{"compound": "CdCl2", "space_group": "R-3m", "method": "r2SCAN+rVV10", "cell volume V (hexagonal axes) [Å³]": 222.0, "number of atoms in the cell": 9}
{"compound": "ZrTaSi2", "space_group": "Pmmm", "method": "PET-OMat-S (machine-learned potential)", "cell volume (Z = 1) [Å³]": 67.73}
{"compound": "AgCuIn", "space_group": "I4mm", "method": "PET-OMAD-S (machine-learned potential)", "unit cell volume (6 atoms) [Å³]": 98.73}
{"compound": "ZrNb2CrN4", "space_group": "Cm", "method": "MACE-MPA-0 (machine-learned potential)", "cell volume [Å³]": 174.5, "number of atoms in the cell": 16}
{"compound": "Sr2TaSnO6", "space_group": "Fm-3m", "method": "MACE-MPA-0 (machine-learned potential)", "unit cell volume (40 atoms) [Å³]": 548.1}
{"compound": "Y2MoCo2", "space_group": "Immm", "method": "BEEF-vdW", "unit-cell volume [Å³]": 188.8, "number of atoms in the cell": 10, "volume per atom [Å³]": 18.88}
{"compound": "Al2Ga2P2BiSb", "space_group": "Pmm2", "method": "DFT-PBEsol", "unit cell volume [Å³]": 198.9, "number of formula units Z": 1}
{"compound": "tetragonal MnRh2Sb", "method": "DFT-PBEsol", "unit cell volume [Å³]": 118.9, "number of atoms in the cell": 8, "volume per atom [Å³]": 14.86}
{"compound": "CuGaO", "space_group": "P-3", "method": "DFT-r2SCAN", "unit cell volume (Z = 12) [Å³]": 409.0}
{"compound": "Ge3Sn", "space_group": "Cm", "method": "DFT-PBEsol", "cell volume [Å³]": 615.8, "number of formula units Z": 6}
{"compound": "CaAuAs", "space_group": "P-6m2", "method": "DFT-PBEsol", "volume of the unit cell (3 atoms) [Å³]": 66.67}
{"compound": "Ni3GaGe2", "space_group": "P6/mmm", "method": "DFT-r2SCAN", "conventional cell volume [Å³]": 83.04, "number of formula units Z": 1}
{"compound": "Zn2(SO3)(SO4)", "space_group": "P-1", "method": "DFT-r2SCAN", "unit cell volume [Å³]": 272.8, "number of atoms in the cell": 22}
{"compound": "LuInTe2", "space_group": "I4/mcm", "method": "SevenNet-0 (machine-learned potential)", "unit cell volume (Z = 4) [Å³]": 562.6}
{"compound": "Zn3W5N8", "space_group": "R3m", "method": "DFT-r2SCAN", "cell volume (hexagonal axes) [Å³]": 485.3, "number of atoms in the cell": 48}
{"compound": "GdCo4As2", "space_group": "P42/mnm", "method": "PBE+U", "volume of the conventional unit cell (14 atoms) [Å³]": 197.3}